DFT-r2SCAN gives CsGaSi7Te12 (P1) (temperature: 300) a lattice thermal conductivity along the c axis at 300 K (BTE, r2SCAN) of 0.13 W/mK. DFT-r2SCAN gives NaGa3N3H (P3m1) (temperature: 300) a lattice thermal conductivity along the c axis at 300 K (BTE, r2SCAN) of 2.82 W/mK. DFT-r2SCAN gives Cd2Te3O8 (C2/c) (temperature: 300) a lattice thermal conductivity along the c axis at 300 K (BTE, r2SCAN) of 1.49 W/mK. DFT-r2SCAN predicts that calcite-type GaBO3 (temperature: 300) has a lattice thermal conductivity along the c axis at 300 K (BTE, r2SCAN) of 17.50 W/mK.